DFT results

2H-WS2 in P63/mmc, Si on W's site | r2SCAN+rVV10 with HSE06 band edges | (-/2-) double acceptor level above the valence band 0.88 eV | (-/2-) double acceptor level below the conduction band 0.70 eV
CaZnGe in P6_3/mmc, hexagonal | DFT-r2SCAN | mean Bader basin volume V_Bader of Ca 14.7 Å3 | mean Bader basin volume V_Bader of Zn 20.5 Å3 | mean Bader basin volume V_Bader of Ge 30.5 Å3
CaTmCuSe3 in Cmcm | DFT-r2SCAN | energy separation between the two highest valence bands 0.00 eV
MnAu4In in P4/mmm, tetragonal | DFT-r2SCAN | maximum integrated spin magnetization within an atomic sphere 4.27 μB
TiPd3Zn in C2/m, monoclinic | DFT-r2SCAN | average volume per atom 14.7 Å³/atom
P6/mmm AlB2(10-12) on Fm-3m TiN(100) | r2SCAN+rVV10 | W_sep 1.86 J/m² | shortest interfacial contact distance 1.55 Å | ΔΦ (AlB2 relative to TiN) 2.14 eV
Ba4Sr8Ca in R-3m | DFT-r2SCAN | cohesive energy of the solid 1.88 eV atom⁻¹ | density 2.88 g/cm³
MgAl(BO3)(CO3) in R3, rhombohedral | r2SCAN+rVV10 | incompressibility 151 GPa
Zn3Mn2Si4O14 in C2/c, monoclinic | r2SCAN+U | μ_0M_s 0.36 T
Ti3GeO8 in C222, orthorhombic | DFT-r2SCAN | incompressibility 200 GPa
Ca2AgCuF8 in P-1, triclinic | DFT-r2SCAN (remark: without LO-TO splitting) | highest-frequency Γ mode without LO–TO splitting 499 cm-1
GaCr3VSe8 in R3m | DFT-r2SCAN (remark: has imaginary modes) | largest imaginary phonon frequency -239 cm-1 | phonon cutoff frequency 290 cm-1
Fe2Ni9Pd in P4/mmm, tetragonal | DFT-r2SCAN | principal component of the electric field gradient at the iron site -0.78 ×10²¹ V/m² | ηQ(Fe) 0.00 | principal component of the electric field gradient at the palladium site -0.93 ×10²¹ V/m² | ηQ(Pd) 0.00 | Pd NQCC (absolute value) 14.9 MHz | highest ν_NQR(Pd) 4.47 MHz
Ag3Cu3P2S8 in P1, triclinic | DFT-r2SCAN | frequency ω of the strongest infrared-active mode 481 cm-1 | band strength A of the most intense IR absorption 998 km/mol | total integrated IR intensity 3767 km/mol | highest LO frequency of the IR-active modes 527 cm-1
Pd2MgCu3 in P4/mmm, tetragonal, on the lattice of Pd2AgCu3 | DFT-HSE06 | computed bandgap 0.00 eV
BiNiIO6 in P-31c, trigonal, at 300 K | DFT-r2SCAN | intragranular κ_lat along the a axis (grain size 100 nm) 3.7 W m-1 K-1 | lattice thermal conductivity along the b axis within a single 100 nm grain 3.7 W m-1 K-1 | lattice thermal conductivity along the c axis within a single 100 nm grain 3.2 W m-1 K-1
amorphous Hf28.2Al5.5Zr2.9O49.5N14 | r2SCAN+rVV10 (remark: a learned potential made the glass) | harmonic specific heat at 500 K 0.343 J g⁻¹ K⁻¹ | harmonic specific heat at 600 K 0.356 J g⁻¹ K⁻¹
La2Pd4Al3Si in P-4m2, tetragonal | SevenNet-0 (machine-learned potential) | lowest zone-centre optic mode frequency (negative when imaginary) 11.08 cm-1
red ZnP2 | DFT-r2SCAN | temperature derivative of the conduction band minimum energy at 300 K without thermal expansion -0.19 meV/K | ZPR_c at fixed lattice constants -54 meV | CB edge energy shift ΔEc at 300 K excluding lattice expansion -88 meV
BaCaZnP2 in Cmc21, La on Ba's site, in the growth that favours it most | r2SCAN+rVV10 with HSE06 band edges | formation energy at the VBM for charge state +1 -0.25 eV | formation energy at the VBM for charge state 0 0.92 eV
Rb(H2S)(SH) in P-1 | r2SCAN+rVV10 | E above hull 12 meV atom⁻¹ | cohesive energy of the solid 2.87 eV atom⁻¹ | density 2.25 g/cm³
NaLi2CrF6 in R3, rhombohedral | DFT-HSE06 | maximum magnitude of the atomic-sphere moment μ(Cr) 2.43 μB
PdRh2S4 in Fd-3m | DFT-HSE06 | computed bandgap 0.00 eV
Rh5Al in Cmmm, orthorhombic | DFT-r2SCAN | ħω_p (intraband, unscreened) 4.81 eV | smallest eigenvalue of the unscreened plasma frequency tensor 3.41 eV | energy of the lowest plasmon mode 22.48 eV | localised surface plasmon Q factor (−ε1/ε2) for 633 nm light 0.61 | fraction of incident sunlight absorbed by an opaque specimen 25 % | visible transmittance T_vis at a film thickness of 10 nm 13 %